Mo2Ir3Ni3 intermetallic [P-6m2]; DFT (PBEsol); unit cell volume (Z = 1): 104.5 Å³
I2Sr2Te [R-3m]; r2SCAN+rVV10; volume of the conventional unit cell (hexagonal axes): 628.0 Å³; number of atoms in the cell: 15
magnesium gallium oxide Mg2Ga2O5 [R3m]; r2SCAN meta-GGA; volume of the conventional unit cell (hexagonal axes, Z = 3): 293.5 Å³
AgCuGa2Se2Te2 [C2]; DFT-LDA; unit cell volume: 401.1 Å³; number of atoms in the cell: 16